Computed values

r²SCAN predicts that orthorhombic Y2MgRh2 in Immm has a permittivity at 633 nm (ε1) of 1.1 and a permittivity at 633 nm (ε2) of 16.